Calculated properties

Q: What does MACE-MPA-0 (machine-learned potential) give for NbTaW2Si2 in Fmm2?
A: The formation energy is -0.40 eV per atom.

Task: estimate the r2SCAN shifted to the HSE06 gap result for CaSeO4 in P21/c.
Answer: refractive index at long wavelengths 1.69, electronic permittivity 2.87, refractive index at 589 nm 1.71, birefringence at long wavelengths 0.048, birefringence at 589 nm 0.050 and Abbe number 56

Task: estimate the r2SCAN result for La3Y9Sc7Al12SbO48 in R3.
Answer: magnetic moment 0.00 μB per atom

Task: estimate the HSE06 result for ZnAl2GeN4 in Pmn21.
Answer: computed band gap 4.42 eV